DFT results

HfFeMnN$_3$ in P6$_3$mc; DFT (r2SCAN); net spin moment: 0.00 Bohr magnetons per atom
PO$_2$F in P2$_1$2$_1$2$_1$; r2SCAN+rVV10; net spin moment: 0.00 Bohr magnetons per atom
BaCoBi2 in Cmcm, spins alternating (100) planes; DFT (r2SCAN); net spin moment: 0.00 Bohr magnetons per atom
FeTiTe3 in P21/m; r2SCAN+rVV10; net spin moment: 0.00 Bohr magnetons per atom
Pd$_6$YLa in P4/mmm; DFT (r2SCAN); net spin moment: 0.00 Bohr magnetons per atom
NiAg$_2$GeO$_4$ in P2/m; r2SCAN+U; net spin moment: 0.00 Bohr magnetons per atom
RuKH$_3$ in P6$_3$/mmc; DFT (r2SCAN); net spin moment: 0.00 Bohr magnetons per atom
IrRh$_2$V in P4/mmm; DFT (r2SCAN); net spin moment: 0.00 Bohr magnetons per atom
In2GeSe4 in C2/c; optB86b-vdW; net spin moment: 0.00 Bohr magnetons per atom
Ni9Sn in Cmmm; DFT (r2SCAN) (remark: the magnetic order is undecided); net spin moment: 0.52 Bohr magnetons per atom
CoMn$_2$V in P4/mmm; DFT (r2SCAN); net spin moment: 1.23 Bohr magnetons per atom
MoNa$_3$F$_6$ in P2$_1$/c; DFT (r2SCAN) (remark: the magnetic order is undecided); net spin moment: 0.30 Bohr magnetons per atom
Pr$_2$N in R$\bar{3}$m; r2SCAN+rVV10 (remark: 4f moments left out); net spin moment: 0.23 Bohr magnetons per atom
TiFe$_2$O$_5$ in C2/c; hybrid DFT (HSE06); net spin moment: 0.00 Bohr magnetons per atom
FeCuBr$_2$Cl$_2$ in P1; r2SCAN+U+rVV10; net spin moment: 0.00 Bohr magnetons per atom
CoNi2Pd in P4/mmm, on the lattice of CoPt2Pd; WC; net spin moment: 0.87 Bohr magnetons per atom
Hf27Zr26RuN54 in P-1; DFT (r2SCAN); net spin moment: 0.00 Bohr magnetons per atom
ZrHf$_5$C$_5$ in Cm; DFT (r2SCAN); net spin moment: 0.00 Bohr magnetons per atom
Na2Ca2ReO6 in C2/m; DFT (r2SCAN); net spin moment: 0.00 Bohr magnetons per atom
HfScYSe$_5$ in C2/m; r2SCAN+rVV10; net spin moment: 0.00 Bohr magnetons per atom
FeCl$_2$F$_6$ in R$\bar{3}$, at 6 GPa; MN12-SX; net spin moment: 0.22 Bohr magnetons per atom
AlPd$_2$Ca$_6$ in Immm; DFT (r2SCAN); net spin moment: 0.07 Bohr magnetons per atom
NiNbTi$_4$ in P4/mmm; DFT (r2SCAN); net spin moment: 0.00 Bohr magnetons per atom
Ag$_3$V in Pm$\bar{3}$m; r2SCAN+rVV10; net spin moment: 0.95 Bohr magnetons per atom